DFT results

* orthorhombic CsRb3Sb2F10 (Amm2): DFT (PBEsol) cell volume 634.4 Å³, number of atoms in the cell 32, volume per atom 19.83 Å³
* trigonal InGaSSe (P3m1): PBE+D3(BJ) volume of the conventional unit cell 202.8 Å³, number of formula units Z 2